First-principles data

r2SCAN run on Mg-Ir-Sn compound MgIr4Sn6 (space group No. 121) finished: resistivity–mean free path product along the worst axis = 86.2 ×10⁻¹⁶ Ω m²
LDA run on La4Sb3As (space group No. 221) finished: average volume per atom = 31.6 Å³ per atom
r2SCAN run on K3RuO3 (space group Cmcm) finished: n-type DOS effective mass = 16 mₑ, electron effective density of states (Nc) at 300 K = 1.7e+21 per cm³, energy of the next same-spin conduction band above the lowest conduction band = 0.15 eV, hole eff. mass = 18 mₑ, hole density-of-states effective mass = 12 mₑ, effective density of states at the valence band edge at 300 K = 1.1e+21 per cm³
r2SCAN run on Ru-Pt compound RuPt5 (space group No. 123) finished: CIELAB lightness L* = 90, CIE 1976 a* coordinate = 0.00, b* value = 4, chroma in the CIE L*a*b* colour space = 4